Calculated properties

Compound & Space group & Functional & Result \\
\hline
Rb₂NaP & P6₃/mmc & LDA & cell volume V (Z = 2) 246.8 Å³; volume per atom 30.85 Å³ \\
YSe₂ & P4/nmm & optPBE-vdW & cell volume V 140.4 Å³; number of atoms in the cell 6 \\
TaCr₄NbC₆ & Pmmm & PBEsol & cell volume V 111.9 Å³; number of atoms in the cell 12; volume per atom 9.325 Å³ \\
PbHgS2 & I4/mcm & r²SCAN+rVV10 & cell volume V (Z = 4) 361.2 Å³ \\
ScAgO₃ & Pm3̄m & MACE-MPA-0 (machine-learned potential) & cell volume V (5 atoms) 64.31 Å³; volume per atom 12.86 Å³ \\
Y₂Hf₂O₇ & C2/m & MACE-MPA-0 (machine-learned potential) & cell volume V (22 atoms) 364.4 Å³ \\
CdGa₂Se₄ & R3̄m & r²SCAN+D4 & cell volume V (hexagonal axes) 525.4 Å³; number of formula units Z 3 \\
CdZn₄S₂Se₃ & R3m & HSE06 & cell volume V (hexagonal axes, 30 atoms) 687.7 Å³ \\
Sr₃MgC₈ & Cm & r2SCAN & cell volume V 425.0 Å³; number of atoms in the cell 24; volume per atom 17.71 Å³ \\
InYAlN₃ & P2₁ & PBE & cell volume V 176.2 Å³; number of formula units Z 2 \\
SmPd₃Te₄ & Pm3̄n & r2SCAN & cell volume V 423.8 Å³; number of formula units Z 2 \\
ScLiS₂ & R3m & MACE-MPA-0 (machine-learned potential) & cell volume V (hexagonal axes, Z = 3) 243.4 Å³ \\
pyrochlore La₂Hf₂O₇ & Fd3̄m & PBEsol & cell volume V (Z = 8) 1228 Å³; volume per atom 13.96 Å³ \\
SnSi₅ & P3m1 & PET-MAD-S 1.6 (machine-learned potential) & cell volume V 134.1 Å³; number of atoms in the cell 6 \\
Li₃Pd₂H & P3̄m1 & r2SCAN & cell volume V (6 atoms) 70.92 Å³ \\
MoWO₆ & P4mm & CHGNet 0.3.0 (machine-learned potential) & cell volume V (8 atoms) 116.0 Å³; volume per atom 14.50 Å³ \\